compound & space group & method & result \\
\hline
Hf$_{3}$Sc$_{2}$Si$_{4}$ & #14 & r2SCAN meta-GGA & worst-axis resistivity scaling figure of merit ρ$_{0}$ × λ 27.8 ×10⁻¹⁶ Ω m² \\
HgYbF$_{4}$ & #123 & r2SCAN meta-GGA & worst-axis resistivity scaling figure of merit ρ$_{0}$ × λ 73.2 ×10⁻¹⁶ Ω m²; spin polarization of the current 28 % \\
Au$_{3}$Ag$_{2}$Pt$_{2}$ & #12 & r2SCAN meta-GGA & worst-axis resistivity scaling figure of merit ρ$_{0}$ × λ 14.3 ×10⁻¹⁶ Ω m² \\
NiLaSb & #194 & r2SCAN meta-GGA & worst-axis resistivity scaling figure of merit ρ$_{0}$ × λ 87.3 ×10⁻¹⁶ Ω m² \\
RhLa$_{2}$Ge & #38 & r2SCAN meta-GGA & worst-axis resistivity scaling figure of merit ρ$_{0}$ × λ 33.4 ×10⁻¹⁶ Ω m² \\
Bi$_{2}$AgMgBa & #119 & r2SCAN+rVV10 & worst-axis resistivity scaling figure of merit ρ$_{0}$ × λ 34.1 ×10⁻¹⁶ Ω m² \\
Ga$_{4}$Np & #74 & r2SCAN meta-GGA & worst-axis resistivity scaling figure of merit ρ$_{0}$ × λ 34.7 ×10⁻¹⁶ Ω m² \\
Ni$_{2}$HoB$_{2}$ & #15 & r2SCAN meta-GGA & worst-axis resistivity scaling figure of merit ρ$_{0}$ × λ 24.6 ×10⁻¹⁶ Ω m² \\
ZnNb$_{6}$Ta & #38 & r2SCAN meta-GGA & worst-axis resistivity scaling figure of merit ρ$_{0}$ × λ 10.5 ×10⁻¹⁶ Ω m² \\
SrLaMg2 & P4/mmm & r2SCAN meta-GGA & worst-axis resistivity scaling figure of merit ρ$_{0}$ × λ 48.4 ×10⁻¹⁶ Ω m² \\
CrCoNi14 & Amm2 & r2SCAN meta-GGA & worst-axis resistivity scaling figure of merit ρ$_{0}$ × λ 16.3 ×10⁻¹⁶ Ω m²; spin polarization of the current 14 % \\
GaZn$_{3}$Cu$_{6}$ & #11 & r2SCAN meta-GGA & worst-axis resistivity scaling figure of merit ρ$_{0}$ × λ 8.90 ×10⁻¹⁶ Ω m² \\
CrVP$_{2}$ & #164 & r2SCAN meta-GGA & worst-axis resistivity scaling figure of merit ρ$_{0}$ × λ 62.8 ×10⁻¹⁶ Ω m² \\
Mn$_{2}$Se$_{3}$S & #164 & r2SCAN+rVV10 & worst-axis resistivity scaling figure of merit ρ$_{0}$ × λ 46.2 ×10⁻¹⁶ Ω m²; spin polarization of the current 84 % \\
Zn$_{8}$Cu$_{2}$Ir & #71 & r2SCAN meta-GGA & worst-axis resistivity scaling figure of merit ρ$_{0}$ × λ 20.3 ×10⁻¹⁶ Ω m² \\
AlRh$_{2}$Ti$_{6}$ & #12 & r2SCAN meta-GGA & worst-axis resistivity scaling figure of merit ρ$_{0}$ × λ 23.3 ×10⁻¹⁶ Ω m²; spin polarization of the current -3 % \\
Au$_{2}$Pd$_{8}$Fe & #12 & r2SCAN meta-GGA & worst-axis resistivity scaling figure of merit ρ$_{0}$ × λ 15.3 ×10⁻¹⁶ Ω m²; spin polarization of the current 54 % \\
ZnCuNi & #15 & r2SCAN meta-GGA & worst-axis resistivity scaling figure of merit ρ$_{0}$ × λ 10.9 ×10⁻¹⁶ Ω m² \\
Al$_{5}$Ag$_{5}$Y$_{2}$ & #47 & r2SCAN meta-GGA & worst-axis resistivity scaling figure of merit ρ$_{0}$ × λ 19.0 ×10⁻¹⁶ Ω m² \\
Ta$_{2}$N & #162 & r2SCAN meta-GGA & worst-axis resistivity scaling figure of merit ρ$_{0}$ × λ 24.1 ×10⁻¹⁶ Ω m² \\
CoV$_{2}$Ge & #11 & r2SCAN meta-GGA & worst-axis resistivity scaling figure of merit ρ$_{0}$ × λ 25.5 ×10⁻¹⁶ Ω m² \\
Al$_{2}$MgY$_{3}$ & #164 & r2SCAN meta-GGA & worst-axis resistivity scaling figure of merit ρ$_{0}$ × λ 27.7 ×10⁻¹⁶ Ω m² \\
GaTiZr$_{2}$ & #123 & r2SCAN meta-GGA & worst-axis resistivity scaling figure of merit ρ$_{0}$ × λ 30.4 ×10⁻¹⁶ Ω m² \\
AuLaCa$_{2}$Ba & #123 & r2SCAN meta-GGA & worst-axis resistivity scaling figure of merit ρ$_{0}$ × λ 30.1 ×10⁻¹⁶ Ω m² \\